Calculated properties

Formula & Space group & Method & Optical absorption per unit volume of a small spherical particle in water between 400 and 700 nm [μm²/μm³] & Optical absorption per unit volume of a small spherical particle in water between 700 and 1350 nm [μm²/μm³] \\
\hline
Pd$_{5}$Pt$_{2}$Cu$_{5}$ & C2/m & DFT (r2SCAN) & 17 & 3.7 \\
U$_{2}$ScB$_{6}$C$_{3}$ & P6/mmm & DFT (r2SCAN) & 17 & 5.9 \\
ZrFe$_{4}$Sb & F$\bar{4}$3m & DFT (r2SCAN) & 11 & 3.1 \\
Mg8ZnAl2 & Immm & DFT (r2SCAN) & 5.9 & 2.2 \\
PdPtB & P2/m & DFT (r2SCAN) & 16 & 7.4 \\
ScAgZnGa & F-43m & DFT (r2SCAN) & 17 & 5.5 \\
Y$_{2}$Zn$_{3}$In$_{3}$ & Pmmm & DFT (r2SCAN) & 13 & 3.9 \\
Eu$_{2}$CdAs$_{2}$ & Cmc2$_{1}$ & r²SCAN+rVV10 & 6.5 & 4.2 \\